First-principles data

At the the RPA on the bulk modulus (on r2SCAN's orbitals) level, Ba₃CaN₂F₂ in Cm shows a random phase approximation (RPA) bulk modulus B of 58.3 GPa.